DFT results

Formula, Symmetry, Case, Functional, Remark, Result, experimental value
(0001)-oriented trigonal Al2WO6 surface, No. 162, "outermost layer a half-occupied layer of Al, subsurface 3 O, from the bulk band edges", HSE06, -, surface electron affinity 5.9 eV, -
orthorhombic Tb2S3, No. 62, Tb_i, r²SCAN with HSE06 band edges, further charges may be stable; 4f levels left out, transition level above valence band (+3/+2) 1.14 eV; transition level below conduction band (+3/+2) 0.18 eV; transition level above valence band (+2/+1) 1.24 eV; transition level below conduction band (+2/+1) 0.08 eV; transition level above valence band (+1/0) 1.30 eV; transition level below conduction band (+1/0) 0.02 eV, -
orthorhombic Li2PbO3, No. 36, on the lattice of Li2GeO3, r2SCAN, -, theoretical band gap 1.4 eV, -
TiVMnN, I4mm, -, r²SCAN + spin-orbit coupling, -, "orbital moments (spins along c, Ti) -0.001 μB; orbital moments (spins along c, V) -0.018 μB; orbital moments (spins along a, Ti) -0.005 μB; orbital moments (spins along a, V) -0.015 μB", -
trigonal Pt2NiCu9, No. 164, -, PBEsol, -, volume 12 Å³/atom, -
orthorhombic As2Se5, No. 43, -, r²SCAN+rVV10, -, density 4.22 g/cm³; energy above competing phases 56 meV/atom; cohesive energy 2.85 eV/atom, "As2Se5 (amorphous, glass): density 4.53 g/cm³"
hexagonal CsKPdSi2, No. 187, -, LDA, doubtful, hole mass (harmonic mean over directions) 0.693 m_e, -
orthorhombic Ba2Zn11Mn2As2Te6Se6, No. 17, -, r²SCAN+rVV10, -, volume 25 Å³/atom, -
orthorhombic LaMg5Ni2, No. 71, -, r2SCAN, -, mean Bader basin volume (La) 25.8 Å³; mean Bader basin volume (Mg) 10.7 Å³; mean Bader basin volume (Ni) 43.1 Å³, -
rhombohedral MoO2, No. 160, -, r²SCAN+U+rVV10, -, mean phonon frequency (Mo) 304 cm-1; mean phonon frequency (O) 523 cm-1, -
hexagonal YNi3Ga2, No. 191, -, r2SCAN, -, highest phonon energy 40 meV, -
orthorhombic Ca2PdO4, No. 55, "Y_Ca, in equilibrium with the phases into which the crystal would decompose", r²SCAN with HSE06 band edges, further charges may be stable, formation energy with Fermi level in mid gap 0.14 eV, -
PtIn6Si2O9, Fm-3m, -, r2SCAN, -, theoretical band gap 2.2 eV, -
Na3Eu2BiS6, C2/m, -, r2SCAN, -, bulk modulus 42 GPa, -
Sr8RhAu2In, P2/m, -, r2SCAN, -, plasma frequency 2.00 eV; rms Fermi velocity 3.10 ×10⁵ m/s; resistivity times mean free path 41.6 ×10⁻¹⁶ Ω m²; lowest plasma frequency 1.90 eV; highest plasma frequency 2.06 eV; resistivity times mean free path along best axis 37.6 ×10⁻¹⁶ Ω m², -
orthorhombic Cu2CdSnS4, No. 25, -, WC, doubtful: it includes the strain energy of another functional's geometry, formation energy -0.4 eV/atom, -